DFT results

r2SCAN meta-GGA run on Ti5TaIn2 in I4/mmm finished: Fermi-level DOS including spin-orbit effects = 0.68 per eV per atom
r2SCAN meta-GGA run on tetragonal Sr2Ag3AuGa4 intermetallic in P-4m2, tetragonal finished: unscreened plasma energy of the conduction electrons = 5.30 eV, lowest bare plasma energy over all polarisations = 3.24 eV, lowest bulk plasmon energy = 11.48 eV, Q_LSP (−ε′/ε″) at 633 nm = 1.2, solar-weighted absorptance of an optically thick sample = 27 %, daylight transmission at 10 nm thickness = 35 %
HSE06 hybrid DFT run on GaVO4 in Pnc2 finished: calculated smallest valence-to-conduction band separation at the same k-point = 3.49 eV, calculated band gap with SOC = 3.41 eV
DFT (PBEsol) run on hexagonal PtRh intermetallic in P-6m2, hexagonal finished: average volume per atom = 14 Å³ per atom
RPBE run on tetragonal Rh4Pd2Be5 intermetallic in I4mm, tetragonal, (001) slab (remark: on the Rh side of (001), nearest to Rh) finished: RPBE energy barrier for dissociative chemisorption of N2(g) = 1.10 eV, RPBE energy barrier for N2 dissociation from the molecularly adsorbed state = 1.62 eV, N2 dissociation TS energy (RPBE) = 1.1 eV, final-state energy EFS for N2 dissociation (adjacent fragments, RPBE) = 0.76 eV
r2SCAN meta-GGA run on tetragonal K2SnCl4I2 in I4/mmm, tetragonal, in the unit cell of Rb2SnCl4I2 finished: threshold energy for strong absorption (10 per micrometer) = 5.427 eV, reflectance at 589 nm = 10.98 %, refractive index n (λ = 589 nm) = 1.990, 589 nm extinction coefficient = 0.026, refractive index n (λ = 193 nm) = 2.290, 193 nm extinction coefficient = 1.160
r2SCAN meta-GGA run on hexagonal Lu2Ni12As7 (lutetium nickel arsenide) in P-6, hexagonal finished: stiffness coefficient c11 = 242 GPa, stiffness coefficient c12 = 134 GPa, stiffness coefficient c13 = 122 GPa, stiffness coefficient c33 = 230 GPa, stiffness coefficient c44 = 45.9 GPa
r2SCAN+rVV10 run on orthorhombic Sr2ZnAs2 (strontium zinc arsenide) in Ibam, orthorhombic, at a temperature of 300 K finished: force from third-order IFCs as % of that from second-order IFCs at classical thermal displacements = 20, four-phonon scattering as a percentage of all scattering of heat-carrying phonons = 7, percent of lattice heat conduction due to interband phonon tunneling = 8